First-principles data

Within rev-vdW-DF2, A15 Mo₃Ge [Pm3̄n] is found to have a D(E) averaged from about 0.4 eV below to about 0.4 eV above EF of 0.514 states/eV per atom.
Within HSE06 hybrid DFT, NaLaNiCuAs2 [P-6m2] is found to have a D(E) averaged from about 0.4 eV below to about 0.4 eV above EF of 0.285 states/eV per atom.
Within r2SCAN+rVV10, Ir₃S₈ [R3̄] is found to have a D(E) averaged from about 0.4 eV below to about 0.4 eV above EF of 0.232 states/eV per atom.
FeIr3 [Pm-3m] was studied in WC, where its D(E) averaged from about 0.4 eV below to about 0.4 eV above EF equals 1.098 states/eV per atom and its maximum local spin moment equals 2.211 Bohr magnetons.
Within DFT (PBEsol), a neutral H interstitial (Hᵢ) in Ti₂Hf₃C₃N₂ [R3m] (cell size N_atoms = 40) is found to have a D(E) averaged from about 0.4 eV below to about 0.4 eV above EF of 0.258 states/eV per atom.
Within r2SCAN meta-GGA, Cr replacing Al (CrAl) in B8 AlP (site fraction 1/18) is found to have a D(E) averaged from about 0.4 eV below to about 0.4 eV above EF of 0.132 states/eV per atom, a near-EF spin polarization of 7.54 %, a total magnetization of the cell of 2.931 Bohr magnetons and a maximum local spin moment of 2.863 Bohr magnetons.
A neutral Ca-on-Ir antisite in Ca3Ir2B [C2/c] (24-atom cell) was studied in HISS, where its D(E) averaged from about 0.4 eV below to about 0.4 eV above EF equals 0.386 states/eV per atom.